Calculated properties

| Compound | Space group | Theory | Remark | Result |
|---|---|---|---|---|
| amorphous Si63H37 at 1.683 g/cm³ | - | r2SCAN+rVV10 | a learned potential made the glass | E 43.3 GPa; mean coordination number ⟨r⟩ 3.98; mean bond distance 2.358 angstrom; energy of formation from the elements 0.183 eV per atom; hydrostatic pressure -0.77 GPa |
| orthorhombic SrCa₂MoN₄ | Pmn2₁, no. 31 | PBEsol | doubtful | hole effective mass mh* harmonically averaged over directions 1.697 mₑ |